DFT results

We ran PET-OMAD-S (machine-learned potential) on LiPtPd2 in Cmmm and found that its volume of the conventional unit cell is 111.0 Å³ and its number of formula units Z is 2. When BaCa3Mg4 in P4/mmm is calculated with DFT (r2SCAN), the volume of the conventional unit cell is 271.4 Å³, the number of formula units Z is 1 and the volume per atom is 33.92 Å³. We ran DFT (PBE) on the Tb-Fe-Cd compound Tb3Fe2Cd in Fd-3m and found that its volume of the conventional unit cell (Z = 16) is 2164 Å³. We ran PET-OMAD-S (machine-learned potential) on magnesium zirconium osmium carbide (MgZrOs2C4) in P4mm and found that its volume of the conventional unit cell is 95.12 Å³ and its number of atoms in the cell is 8. When rubidium neptunium oxide (Rb5NpO5) in C2/m is calculated with r2SCAN+rVV10, the volume of the conventional unit cell is 594.9 Å³ and the number of formula units Z is 2. When Ca2Au6Zn3 in R-3c is calculated with DFT (r2SCAN), the volume of the conventional unit cell (hexagonal axes) is 1292 Å³ and the number of formula units Z is 6. We ran r2SCAN+rVV10 on silver magnesium tin sulfide (Ag2MgSnS4) in Pc and found that its volume of the conventional unit cell is 377.4 Å³ and its number of formula units Z is 2. When the Ti-In-Ga compound Ti6InGa in Pm-3 is calculated with DFT (r2SCAN), the volume of the conventional unit cell (8 atoms) is 137.3 Å³. When the Mn-Pd compound Mn3Pd in P4/mmm is calculated with DFT (r2SCAN), the volume of the conventional unit cell (12 atoms) is 177.5 Å³. We ran DFT (r2SCAN) on Pd4Cu3Te in Fmmm and found that its volume of the conventional unit cell (32 atoms) is 465.6 Å³ and its volume per atom is 14.55 Å³. We ran TPSS on iron monoboride (FeB) in Cmcm (remark: doubtful) and found that its volume of the conventional unit cell is 63.12 Å³, its number of formula units Z is 4 and its volume per atom is 7.890 Å³. When the V-Co-Ru-Ir compound VCoRuIr in Pmmm is calculated with DFT (r2SCAN), the volume of the conventional unit cell (4 atoms) is 51.12 Å³.